First-principles data

tetragonal Zn₃Se₂S in I4̄m2 was studied in Stillinger-Weber (force field), where its cell volume V (12 atoms) equals 262.7 Å³.
Within MEAM (force field), fcc Ir in Fm-3m is found to have a cell volume V of 56.62 Å³ and a number of atoms in the cell of 4.
Within r²SCAN+rVV10, GaSe in P-6m2 is found to have a cell volume V (Z = 4) of 196.2 Å³.
Within PET-MAD-S 1.6 (machine-learned potential), orthorhombic TiPtSi₂ in Pmn2₁ is found to have a cell volume V of 114.6 Å³ and a number of formula units Z of 2.
hexagonal La₃FeGaS₇ in P6₃ was studied in DFT (r2SCAN), where its cell volume V equals 548.6 Å³ and its number of formula units Z equals 2.
Within r²SCAN+rVV10, MgPtTe in F-43m is found to have a cell volume V (Z = 4) of 253.7 Å³.
Within MACE-MPA-0 (machine-learned potential), BaRuAs in P4/nmm is found to have a cell volume V of 173.4 Å³ and a number of formula units Z of 2.
BaCuSeF in P4/nmm was studied in MACE-MPA-0 (machine-learned potential), where its cell volume V equals 171.0 Å³ and its number of formula units Z equals 2.
rhombohedral FrNi₂Se₃ in R3̄m was studied in r²SCAN+rVV10, where its cell volume V (hexagonal axes, Z = 6) equals 919.1 Å³ and its volume per atom equals 25.53 Å³.
Cs2NiO3 in C2/m was studied in r²SCAN+U, where its cell volume V equals 524.9 Å³ and its number of formula units Z equals 4.
Within PBE+U, Rb2CaCoF6 in P4/mmm is found to have a cell volume V of 163.5 Å³ and a number of atoms in the cell of 10.
orthorhombic Cu₂CdGeTe₂S₂ in Fmm2 was studied in DFT (r2SCAN), where its cell volume V equals 766.4 Å³ and its number of formula units Z equals 4.
Nb4SeS7 in P3m1 was studied in HSE06+D3(BJ), where its cell volume V equals 216.6 Å³ and its number of formula units Z equals 1.
tetragonal ZrNi₂Si₃ in I4/mmm was studied in DFT (r2SCAN), where its cell volume V equals 334.4 Å³ and its number of atoms in the cell equals 24.
rhombohedral Na₂CdSnBr₆ in R3 was studied in DFT (r2SCAN), where its cell volume V (hexagonal axes, Z = 3) equals 923.6 Å³.
TeAsI in P3m1 was studied in vdW-DF3-opt1, where its cell volume V equals 93.74 Å³ and its number of formula units Z equals 1.